YMgAg (space group P-62m)
functional: r2SCAN meta-GGA
volume of the conventional unit cell (Z = 3): 211.4 Å³

ordered Cs2PtSTe0.5Se0.5 (space group Cm)
functional: HSE06 hybrid DFT
volume of the conventional unit cell: 651.7 Å³
number of atoms in the cell: 20

Cd3S2Se (space group Cmc21)
functional: r2SCAN meta-GGA
volume of the conventional unit cell: 635.9 Å³
number of atoms in the cell: 24

Fe5Pt3Ni2 (space group P4/mmm)
functional: EAM (force field)
volume of the conventional unit cell: 121.4 Å³
number of atoms in the cell: 10

Ba3CaCo2Na2N2 (space group Fmmm)
functional: DFT (PBEsol)
volume of the conventional unit cell: 915.5 Å³
number of formula units Z: 4

Sr2IrIn2 (space group C2/m)
functional: HSE12s
volume of the conventional unit cell (20 atoms): 581.9 Å³

SrPbSn2O6 (space group P4/nbm)
functional: r2SCAN meta-GGA
volume of the conventional unit cell (20 atoms): 268.4 Å³
volume per atom: 13.42 Å³

HfZrGe2O8 (space group P2)
functional: PET-OMAD-S (machine-learned potential)
volume of the conventional unit cell: 128.3 Å³
number of formula units Z: 1